DFT results

Crystal; Theory; Interlayer binding energy [meV/Å²]; Interlayer separation [angstrom]; Potential step due to the interface dipole [eV]
WSTe on WS2; r2SCAN+rVV10; 18.47; 3.677; -0.109